DFT results

- AgAsSe2 (R-3m): r2SCAN + SOC valence-band spin-splitting energy 0.00 meV, linear-in-k valence-band spin-splitting parameter 0.00 eV Å, spin splitting of the conduction band 0.00 meV, CB spin-splitting coefficient α 0.00 eV Å
- Y2MgAl (P4/mmm): r2SCAN meta-GGA elastic stiffness C11 124 GPa, elastic stiffness C12 -1.0 GPa, elastic stiffness C13 44.8 GPa, elastic stiffness C33 78.2 GPa, elastic stiffness C44 63.5 GPa, elastic stiffness C66 19.8 GPa
- orthorhombic Bi₂SnBa₅ (Pnma): r2SCAN+rVV10 electron effective mass m_e* along the b direction 0.63 m_e, electron effective mass m_e* along the a direction 0.80 m_e, m_e* along c 0.89 m_e
- Cu2ZnSiTe2S2 (C2), S vacancy: the study of a defect (r2SCAN, against HSE06's band edges) defect formation energy E_f (E_F at midgap, most favorable chemical potentials) 1.83 eV
- tetragonal Ni₃Ca₂P₄ (P4̄m2): r2SCAN meta-GGA imaginary dielectric function ε_2 (interband only) at 3 eV 10, imaginary dielectric function ε_2 (interband only) at 5 eV 7.7
- TlLaCr2O8 (P4/nnc): r2SCAN meta-GGA chromium electric field gradient (V_zz) -1.42 ×10²¹ V/m², electric field gradient asymmetry η at the chromium nucleus 0.00, absolute value of eQV_zz/h at the chromium nucleus 5.17 MHz, frequency of the uppermost Cr NQR line 2.58 MHz, oxygen electric field gradient (V_zz) 3.53 ×10²¹ V/m², electric field gradient asymmetry η at the oxygen nucleus 0.43
- tetragonal Pd₂LuSi₂(001) surface (I4/mmm), terminated by a half-occupied layer of Si over Lu and, on the other side, terminated by a half-occupied layer of Si over 2 Pd: r2SCAN meta-GGA avg. surface energy γ_s 1.65 J/m², tensile surface stress averaged over both faces and all in-plane directions 1.4 N/m
- monoclinic AgPS₂ (C2/c): r2SCAN meta-GGA mean Bader effective charge Q_B of Ag 0.44 e, mean Bader effective charge Q_B of P 0.87 e, mean Bader effective charge Q_B of S -0.65 e
- BaRh2P4 (Fddd), (111) surface: r2SCAN meta-GGA work function 3.16 eV
- BeZnGe2As4 (I-42m), at 600 K: r2SCAN meta-GGA heat-carrier mean free path (median) 110 nm, median group velocity of heat-carrying phonons 2.6 km/s, median heat-carrier lifetime 32 ps
- trigonal Ru₂MgBaO₈ (P3̄): r2SCAN meta-GGA m_e* (DOS) 11 m_e, CB effective density of states at 300 K 8.7e+20 cm⁻³, energy of the next same-spin conduction band above the lowest conduction band 0.02 eV, hole effective mass m_h* 33 m_e, hole DOS mass m_dh 29 m_e, effective density of states in the valence band at 300 K 3.9e+21 cm⁻³
- NaBa2Nb5O15 (P4bm): r2SCAN meta-GGA electron eff. mass (ab plane) 1.0 m_e, m_e* along c 12 m_e
- monoclinic CrFeY₂O₆ (P2₁/c): r2SCAN+U (remark: without LO-TO splitting) ω_max(Γ) 673 1/cm
- tetragonal GaInAg₂Te₄ (I4̄), Te monovacancy: r2SCAN+rVV10 with HSE06 band edges zero-phonon line for electron capture in charge state 0 0.64 eV, structural relaxation energy after a defect of charge 0 captures an electron 0.60 eV
- double perovskite UMgSr₂O₆: r2SCAN meta-GGA elastic stiffness C11 204 GPa, elastic stiffness C12 80.8 GPa, elastic stiffness C13 92.2 GPa, elastic stiffness C22 185 GPa, elastic stiffness C23 81.1 GPa, elastic stiffness C33 189 GPa
- tetragonal CaSr₂SbN (P4/mmm): r2SCAN+rVV10 nitrogen electric field gradient (V_zz) 0.66 ×10²¹ V/m², electric field gradient asymmetry η at the nitrogen nucleus 0.00, absolute value of eQV_zz/h at the nitrogen nucleus 0.329 MHz, frequency of the uppermost N NQR line 0.246 MHz
- orthorhombic Al₅Ni₄Y₂ (Fmmm): r2SCAN meta-GGA yttrium electric field gradient (V_zz) 8.47 ×10²¹ V/m², electric field gradient asymmetry η at the yttrium nucleus 0.06, nickel electric field gradient (V_zz) 1.93 ×10²¹ V/m², electric field gradient asymmetry η at the nickel nucleus 0.66, absolute value of eQV_zz/h at the nickel nucleus 7.54 MHz, frequency of the uppermost Ni NQR line 4.03 MHz
- trigonal V₆CO₂ (P3̄1m): DFT (PBEsol) E_f -1.11 eV atom⁻¹
- rhombohedral GaZnPS (R3m): r2SCAN shifted to the HSE06 gap index of refraction at 589 nm for light polarized perpendicular to the c-axis 2.83, real part of the refractive index for E ∥ c at 589 nm 2.76
- NaCrF4 (P21/c): r2SCAN+U sodium electric field gradient (V_zz) -0.89 ×10²¹ V/m², electric field gradient asymmetry η at the sodium nucleus 0.66, absolute value of eQV_zz/h at the sodium nucleus 2.23 MHz, frequency of the uppermost Na NQR line 1.20 MHz, chromium electric field gradient (V_zz) 3.18 ×10²¹ V/m², electric field gradient asymmetry η at the chromium nucleus 0.07
- monoclinic Sn₂ZnF₆ (P2₁/c), T/K = 300: r2SCAN meta-GGA phonon thermal conductivity in the a direction inside one 100 nm grain 1.1 W/(m·K), κ_L ∥ b (within one 100 nm grain) 0.63 W/(m·K), κ_L along c in a single 100 nm grain 0.66 W/(m·K)
- rhombohedral VCr₂AlS₆ (R3): r2SCAN meta-GGA aluminum electric field gradient (V_zz) 0.20 ×10²¹ V/m², electric field gradient asymmetry η at the aluminum nucleus 0.00, absolute value of eQV_zz/h at the aluminum nucleus 0.713 MHz, frequency of the uppermost Al NQR line 0.214 MHz, vanadium electric field gradient (V_zz) 7.01 ×10²¹ V/m², electric field gradient asymmetry η at the vanadium nucleus 0.00
- inverse Heusler InNiMn₂: r2SCAN meta-GGA unscreened plasma frequency 4.46 eV, square root of the mean-square Fermi velocity 4.98 ×10⁵ m/s, resistivity–mean free path product (ρλ) 12.8 ×10⁻¹⁶ Ω m², degree of spin polarization of the current -21 %
- silicon aluminum oxynitride glass (Al/(Si+Al) = 0.1, N/(N+O) = 0.9): r2SCAN+rVV10 (remark: a learned potential made the glass) high-frequency dielectric constant ε_∞ 3.99, relative permittivity ε_r (static) 8.54